DFT results

With r²SCAN+U, we obtain for LiCd2CrF8 (lithium cadmium chromium fluoride) (space group Cmmm, orthorhombic) a 4d orbital population per Cd atom (occupied states) of 9.9, a VBM-referenced center of mass of the occupied Cd 4d partial DOS of -6.10 eV, a 3d orbital population per Cr atom (occupied states) of 3.8, a VBM-referenced center of mass of the occupied Cr 3d partial DOS of -1.90 eV, a 2p orbital population per F atom (occupied states) of 5.7 and a VBM-referenced center of mass of the occupied F 2p partial DOS of -3.33 eV.
With r²SCAN, we obtain for Pr3Si2O7Cl3 (space group P21) a 5d orbital population per Pr atom (occupied states) of 1.2, a VBM-referenced center of mass of the occupied Pr 5d partial DOS of -2.43 eV, a 3p orbital population per Si atom (occupied states) of 0.9, a VBM-referenced center of mass of the occupied Si 3p partial DOS of -3.91 eV, a 2p orbital population per O atom (occupied states) of 5.0 and a VBM-referenced center of mass of the occupied O 2p partial DOS of -2.27 eV.
Calculations on C18H14Br4N2O6 (space group P-1, triclinic) with r²SCAN+rVV10 yield a 2p orbital population per N atom (occupied states) of 3.3, a VBM-referenced center of mass of the occupied N 2p partial DOS of -6.55 eV, a 4p orbital population per Br atom (occupied states) of 5.0 and a VBM-referenced center of mass of the occupied Br 4p partial DOS of -2.32 eV.
With r²SCAN+U, we obtain for PbCuAs2O7 (space group P21/c, monoclinic) a 6s orbital population per Pb atom (occupied states) of 1.9, a VBM-referenced center of mass of the occupied Pb 6s partial DOS of -4.81 eV, a 6p orbital population per Pb atom (occupied states) of 0.8, a VBM-referenced center of mass of the occupied Pb 6p partial DOS of -3.24 eV, a 3d orbital population per Cu atom (occupied states) of 9.2 and a VBM-referenced center of mass of the occupied Cu 3d partial DOS of -3.14 eV.
With r²SCAN, we obtain for Ag2Nb3TeSe6 (space group Amm2) a 5p orbital population per Te atom (occupied states) of 4.3, a Te 5p-band center vs. E_F (occupied states) of -2.67 eV, a 4p orbital population per Se atom (occupied states) of 4.4 and a Se 4p-band center vs. E_F (occupied states) of -3.46 eV.
Calculations on C6H4Cu2N4S2 (space group P21/c, monoclinic) with r²SCAN+rVV10 yield a 1s orbital population per H atom (occupied states) of 0.6, a VBM-referenced center of mass of the occupied H 1s partial DOS of -7.59 eV, a 3p orbital population per S atom (occupied states) of 4.4 and a VBM-referenced center of mass of the occupied S 3p partial DOS of -4.34 eV.
With r²SCAN, we obtain for intermetallic LaPd8Cu4 (space group I4/mmm, tetragonal) a 5d orbital population per La atom (occupied states) of 2.0, a La 5d-band center vs. E_F (occupied states) of -2.91 eV, a 4f orbital population per La atom (occupied states) of 0.2, a La 4f-band center vs. E_F (occupied states) of -2.04 eV, a 4d orbital population per Pd atom (occupied states) of 9.4 and a Pd 4d-band center vs. E_F (occupied states) of -2.44 eV.
Calculations on intermetallic Zr4TiCo (space group P4/mcc, tetragonal) with r²SCAN yield a 4d orbital population per Zr atom (occupied states) of 3.1, a Zr 4d-band center vs. E_F (occupied states) of -1.52 eV, a 3d orbital population per Ti atom (occupied states) of 3.0, a Ti 3d-band center vs. E_F (occupied states) of -1.06 eV, a 3d orbital population per Co atom (occupied states) of 7.9 and a Co 3d-band center vs. E_F (occupied states) of -2.13 eV.